Computed values

C$_{6}$H$_{8}$CdN$_{6}$O$_{6}$ [P2$_{1}$/c] was studied in HSE06, where its calculated E$_{g}$^dir equals 5.77 eV and its calculated SOC-corrected band gap equals 5.77 eV. Within r2SCAN+U+rVV10, AgV$_{2}$Br$_{6}$ [P$\bar{3}$1m] is found to have a plasma frequency ω$_{p}$ of 0.55 eV, a root-mean-square Fermi velocity of 0.88 ×10⁵ m/s, a product of electrical resistivity ρ and carrier mean free path λ of 162 ×10⁻¹⁶ Ω m², a lowest plasma frequency ω$_{p}$ of 0.35 eV, a Drude plasma energy (maximum over directions) of 0.62 eV and a figure of merit ρλ along the optimal transport axis of 129 ×10⁻¹⁶ Ω m². Ca$_{2}$InRh$_{3}$O$_{8}$ [R3m] was studied in r²SCAN, where its n(O 2p) per atom summed over filled states equals 5.0 and its centre of gravity of the occupied O 2p states with respect to the top of the valence band equals -4.31 eV. La2NiCuSi4 [Amm2] (+2.4% biaxial strain in the (001) plane) was studied in r²SCAN, where its volume equals 18.8 Å³/atom. Within r2SCAN+U, Cs$_{2}$Ni$_{2}$W$_{3}$O$_{12}$ [C2/m] is found to have a calculated energy gap of 1.48 eV. Ta$_{3}$Sn [Pm$\bar{3}$n] was studied in r²SCAN, where its directionally averaged linear thermal expansion coefficient α$_{L}$ at 1000 K equals 7.3 10⁻⁶/K and its directionally averaged linear thermal expansion coefficient α$_{L}$ at 1300 K equals 7.3 10⁻⁶/K. NaCl(100) deposited on Ge(100) was studied in r2SCAN+rVV10 with HSE06 band edges, where its barrier height for holes going from NaCl to Ge equals -4.45 eV and its barrier height for electrons going from Ge to NaCl equals 1.57 eV. Electrons as charge carriers in La$_{3}$Si$_{2}$O$_{8}$Cl [C2/c] was studied in r2SCAN with spin–orbit coupling (remark: The electrons are so heavy that they may hop rather than move in bands, which the calculation assumes), where its thermoelectric power at 300 K and a carrier density of 1e+18 cm⁻³ equals -804 μV K⁻¹, its thermoelectric power at 300 K and a carrier density of 1e+19 cm⁻³ equals -606 μV K⁻¹, its thermoelectric power at 300 K and a carrier density of 1e+20 cm⁻³ equals -407 μV K⁻¹ and its thermoelectric power at 300 K and a carrier density of 1e+21 cm⁻³ equals -206 μV K⁻¹. B on S's site in Tl3BS3 [P21/m] (site 4f at 0.25 0.59 0.18, in the growth that favours it most) was studied in r2SCAN with HSE06 band edges, where its formation energy (E$_{F}$ = E$_{g}$/2) equals 3.72 eV. Within r²SCAN, Ca$_{2}$Pt$_{4}$GaSi$_{3}$ [P$\bar{4}$m2] is found to have an orbital-resolved DOS at E$_{F}$ for Ca 3d (eV⁻¹ per Ca atom) of 0.40, an orbital-resolved DOS at E$_{F}$ for Pt 5d (eV⁻¹ per Pt atom) of 0.35, an orbital-resolved DOS at E$_{F}$ for Ga 4s (eV⁻¹ per Ga atom) of 0.041, an orbital-resolved DOS at E$_{F}$ for Ga 4p (eV⁻¹ per Ga atom) of 0.42 and an orbital-resolved DOS at E$_{F}$ for Si 3p (eV⁻¹ per Si atom) of 0.45. Sn substituting for Mg (13-fold site) in Mg4CuIn [C2/c] (1 in 16) was studied in MS1, where its electronic density of states near the Fermi level (within about 0.4 eV) equals 0.376 states/eV per atom. Within r2SCAN+rVV10, HgCd$_{3}$Te$_{4}$ [P$\bar{4}$3m] is found to have a density of states effective mass for electrons of 0.065 m0, a N$_{c}$ at 300 K of 4.2e+17 cm^-3, an energy of the next conduction band above the lowest one of 1.56 eV, a valence-band hole effective mass of 0.55 m0, a hole density-of-states effective mass of 1.6 m0 and an effective density of states in the valence band at 300 K of 5e+19 cm^-3. Within r²SCAN, ScCoSn$_{4}$ [I4/mcm] is found to have an orbital-resolved DOS at E$_{F}$ for Sc 3d (eV⁻¹ per Sc atom) of 0.61, an orbital-resolved DOS at E$_{F}$ for Co 3d (eV⁻¹ per Co atom) of 0.76, an orbital-resolved DOS at E$_{F}$ for Sn 5s (eV⁻¹ per Sn atom) of 0.049 and an orbital-resolved DOS at E$_{F}$ for Sn 5p (eV⁻¹ per Sn atom) of 0.20. CaZn2WN4 [Pmn21] (at 600 K) was studied in r²SCAN, where its Λ$_{median}$ of heat-carrying phonons equals 38 nm, its median speed of heat-carrying phonons equals 2.8 km/s and its median lifetime of heat-carrying phonons equals 11 ps. Pt$_{3}$SnBi$_{2}$ [Cmcm] was studied in r²SCAN, where its tin electric field gradient (V$_{zz}$) equals 5.61 ×10²¹ V/m², its η$_{Q}$(Sn) equals 0.03, its bismuth electric field gradient (V$_{zz}$) equals -2.66 ×10²¹ V/m², its magnitude of e²qQ/h at the Bi site equals 27.2 MHz and its Bi NQR frequency ν$_{NQR}$ (highest line) equals 4.30 MHz. Within r²SCAN, EuV$_{2}$Al$_{20}$ [Fd$\bar{3}$m] is found to have a G-modulus of 68.8 GPa, a tensile modulus of 167 GPa, a negative ratio of transverse to axial strain of 0.21, a calculated density of 3.51 g/cm^3, a bulk modulus −V(∂P/∂V) of 97.5 GPa and an A^U of 0.05.